Calculated properties

Within PET-OMat-S+D3(BJ) (machine-learned potential), ZnHg4SeTe4 (P1) is found to have a volume of 32.4 Å³/atom.

Within r²SCAN, MgSiSb2 (I-42d) is found to have a volume of 30.2 Å³/atom.